DFT results

## C38H30Ge2O2Pt in P-1
r2SCAN+rVV10 results
hydrogen 1s occupation number per atom: 0.7
occupied H 1s band centre relative to the VBM: -5.88 eV
carbon 2p occupation number per atom: 2.9
occupied C 2p band centre relative to the VBM: -4.68 eV
oxygen 2p occupation number per atom: 4.3
occupied O 2p band centre relative to the VBM: -7.23 eV

## tin niobium fluoride (SnNbF6) in C2/m, recoil-free γ-ray resonance absorption by tin-119
r²SCAN results
chemical isomer shift of tin relative to SnO2 or CaSnO3: 4.66 mm/s
quadrupolar splitting for Sn: -0.23 mm/s
EFG tensor eigenvalue Vzz for Sn: 2.45 ×10²¹ V/m²
asymmetry parameter of the electric field gradient at Sn: 0.89

## sodium cerium rhodium selenide (Na3CeRh2Se6) in C2/m
r²SCAN results
EFG tensor eigenvalue Vzz for Rh: 0.46 ×10²¹ V/m²
asymmetry parameter of the electric field gradient at Rh: 0.92

## tungsten phosphide (WP2) in Cmc21, (001) plane strained biaxially by -1%
r²SCAN results
N(E) within ~0.2 eV of EF: 0.156 states/eV per atom
strain energy per atom: 3.919 meV per atom
average in-plane stress (σxx + σyy)/2 (tensile > 0): -4.346 GPa

## GaAs in P42/mnm
r2SCAN+rVV10 shifted to the HSE06 gap results
calculated onset energy in excess of the band gap Eg: 0.21 eV
direct absorption onset at α = 10 μm⁻¹: 2.76 eV
direct optical absorption coefficient α at λ = 589 nm: 5.3 per μm
maximum theoretical PV efficiency for a 0.5-micrometer-thick absorber (direct absorption only): 25.8 %

## Hf2Mn intermetallic in Cmcm
r²SCAN results
ħω_p: 3.36 eV
RMS Fermi velocity: 3.80 ×10⁵ m/s
figure of merit ρ0λ: 17.8 ×10⁻¹⁶ Ω m²
smallest principal plasma frequency: 2.69 eV
maximum plasma frequency: 3.81 eV
product of resistivity and electron mean free path along the most favourable axis: 14.7 ×10⁻¹⁶ Ω m²

## ScAl3 (110) grown on CdSnP2 (110)
r2SCAN+rVV10 results
minimum atom–atom distance between film and substrate: 2.45 Å
potential step due to the interface dipole: -0.93 eV

## ordered Ca2Si0.5Ge0.5O4 in Cmmm
HSE06+BSE results
refractive index at 589 nm including excitonic effects: 1.971

## gallium tin sulfide (Ga4SnS7) in Pc
r2SCAN+D4 results
heat of formation: -0.8 eV atom⁻¹

## silver jarosite (AgFe3S2O14H6)
r2SCAN+U results
bulk modulus B0: 65 GPa

## BaTeS3 in Pnma, H_i center, at the allowed chemical potentials that minimize its formation energy
r2SCAN+rVV10 with HSE06 band edges results
formation energy E_f of the defect with charge +1 for a Fermi level at the top of the valence band: -0.07 eV
formation energy E_f of the defect with charge 0 for a Fermi level at the top of the valence band: 1.62 eV
formation energy E_f of the defect with charge -1 for a Fermi level at the top of the valence band: 3.09 eV

## RbCrSn2Cl8 in P-1
r2SCAN+U+rVV10 results
average Rb Bader charge: 0.89 e
average Cr Bader charge: 1.66 e
average Sn Bader charge: 1.34 e
average Cl Bader charge: -0.65 e